DFT results

At the PBEsol level, YPdBe3 (I4mm) shows a M_tot per f.u. of 0.00 Bohr magnetons. At the r2SCAN level, AlVTa2O8 (I-4) (remark: another spin order may be lower) shows a M_tot per f.u. of 2.00 Bohr magnetons. According to r2SCAN, Ba3MnFe2O9 (P6_3mc) has a M_tot per f.u. of 5.00 Bohr magnetons. At the r2SCAN level, W2OsB2 (Pnnm) shows a M_tot per f.u. of 0.00 Bohr magnetons. At the r2SCAN level, NiSc4N4H (Immm) shows a M_tot per f.u. of 0.00 Bohr magnetons. According to r2SCAN+D4, Au2Sb3 (P63/mmc) has a M_tot per f.u. of 0.00 Bohr magnetons. According to r2SCAN+U, In3MoBr5 (C2/m) has a M_tot per f.u. of 0.00 Bohr magnetons. At the LDA level, PdNi2 (I4/mmm) shows a M_tot per f.u. of 1.61 Bohr magnetons.